When Ti2CuAl (space group P4/mmm) is calculated with EAM (force field) (remark: without LO-TO splitting), the top optical phonon is 286 cm-1.

We ran r²SCAN on rhombohedral TlLuF₆ (space group R3̄, rhombohedral) and found that its volume is 17.0 Å³/atom.

We ran PBEsol on trigonal In₂GaN₃ (space group P3̄m1, trigonal) and found that its lowest optical phonon at the zone centre (negative if imaginary) is 106.7 cm⁻¹.

We ran PBEsol+DMFT at 600 K on spinel LiTi₂O₄ and found that its magnetic ions' share of the states at the poorer edge of the gap by DMFT, taken as 0 if there is no gap or a wide band sets it is 0.0 %.